Simulation summary

DFT-r2SCAN predicts that HfRuIrZn (Pmmm) has an elastic modulus c44 of 102 GPa, an elastic modulus c55 of 124 GPa and an elastic modulus c66 of 102 GPa.
M06-SX predicts that HfCuNi (I4mm) has a near-Fermi-level density of states (DOS, window half-width ≈ 0.2 eV) of 0.228 states/eV per atom and an avg. Fermi velocity vF of 7.876 10⁵ m/s.
HSE06 + SOC gives p-type transport in SrScO5As (C2/c, no. 15) a (PF/τ)_max (300 K) of 32 ×10¹⁰ W/(m K² s), a (PF/τ)_max (600 K) of 44 ×10¹⁰ W/(m K² s) and a (PF/τ)_max (900 K) of 49 ×10¹⁰ W/(m K² s).
DD-RSH-CAM gives interstitial Al in Dy2O3 (Ia-3) (remark: 4f levels left out) an E(3+/2+) - E_VBM of 5.25 eV, an E_CBM - E(3+/2+) of 1.66 eV, an acceptor ionization energy (0/-) of 5.98 eV and an E_CBM - E(0/-) of 0.93 eV.
DFT-r2SCAN predicts that Ga3CuBa (Cmcm, no. 63) has a magnitude of the Cu quadrupole coupling constant of 12.2 MHz and a highest-frequency Cu NQR line of 6.18 MHz.
DFT-r2SCAN predicts that the (102) facet of defect chalcopyrite mercury thiogallate has a specific surface energy of 0.5 J/m².
DFT-r2SCAN predicts that Zn4Ag5Ca2 (Fmmm, no. 69) has an occupation n_4d per Ag atom of 9.9, an EF-referenced center of mass of the occupied Ag 4d partial DOS of -5.15 eV, an occupation n_3d per Zn atom of 10 and an EF-referenced center of mass of the occupied Zn 3d partial DOS of -7.53 eV.
DFT-r2SCAN gives Pd5Sc6 (Cmmm, no. 65) an average Sc Bader charge of 1.54 e and an average Pd Bader charge of -1.85 e.
DFT-r2SCAN gives Be2BaN2 (I4/mcm, no. 140) (at 300 K) a cubic anharmonic force as a percentage of the harmonic force at classical thermal displacements of 14, a percent of heat-carrying phonon scattering due to four-phonon processes of 9 and a tunnelling contribution as a percentage of thermal conductivity of 2.
DFT-r2SCAN gives Fe2Ca9N8 (C2/m, no. 12) a bulk modulus of 57 GPa.
HSE06 + SOC gives p-type transport in TiCa6O8 (Fm-3m, no. 225) an absolute Seebeck coefficient S(T = 300 K) at doping level N = 1e+18 cm⁻³ of 706 uV/K, an absolute Seebeck coefficient S(T = 300 K) at doping level N = 1e+19 cm⁻³ of 509 uV/K, an absolute Seebeck coefficient S(T = 300 K) at doping level N = 1e+20 cm⁻³ of 316 uV/K and an absolute Seebeck coefficient S(T = 300 K) at doping level N = 1e+21 cm⁻³ of 151 uV/K.
HISS predicts that NbCuCs2Se4 (Fddd, no. 70) (on the r2SCAN+rVV10 structure) has a calculated smallest direct gap of 3.21 eV.
DFT-r2SCAN predicts that ZnGa3Al3 (P63/m) has an occupation n_3p per Al atom of 2.1 and an EF-referenced center of mass of the occupied Al 3p partial DOS of -4.65 eV.
r2SCAN + SOC predicts that ZrAgNaTe3 (P21/m, no. 11) has a r2SCAN band gap with spin-orbit coupling of 0.11 eV.
DFT (LDA) gives the (101) facet of AlCsTe2 (I4/mcm, no. 140) (13.9 Å film) (remark: doubtful: it includes the strain energy of another functional's geometry) a specific surface energy of 0.3 J/m².
DFT-r2SCAN predicts that Ti replacing Hf in HfBaN2 (P4/nmm, no. 129) (1 in 8) has a cell parameter a of 4.115 Å, a cell length c of 8.350 Å, a mean distance between the dopant and its 5 nearest neighbours of 2.064 Å and a relative change in mean atomic volume of -1.330 %.